DFT results

compound; symmetry; functional; result
Ta3Si4Ge2; C2; PET-OMAD-S (machine-learned potential); cell volume (18 atoms) 266.5 Å³
Rh7ReSe36Cl24; P1; r²SCAN+rVV10; "cell volume 1769 Å³; number of formula units Z 1"
potassium vanadium trifluoride; P63/mmc; r²SCAN+U; cell volume (10 atoms) 153.7 Å³
GaPH2I2; C2221; r²SCAN; "cell volume 697.4 Å³; number of atoms in the cell 24"
MgSn4Se5; R-3m; GGA-PBEsol; "cell volume (hexagonal axes) 759.2 Å³; number of atoms in the cell 30; volume per atom 25.31 Å³"
ScNiZn3; Pm-3m; r²SCAN; "cell volume (Z = 3) 222.6 Å³; volume per atom 14.84 Å³"
KB4CN3; Cmcm; r²SCAN; cell volume (36 atoms) 486.7 Å³
Mg2Ni3Si; R-3m; MS-PBEl; "cell volume (hexagonal axes) 234.9 Å³; number of formula units Z 3"